DFT results

formula; space group; method; magnetic moment per formula unit [μB]
tetragonal BeNiBaP2; I-4m2, no. 119; PBEsol; 0.00
monoclinic Ca2B6O11; C2, no. 5; PBE; 0.00